First-principles data

Ge4LiNa3 (No. 62) was studied in PBEsol, where its unit cell volume (32 atoms) equals 741.9 Å³.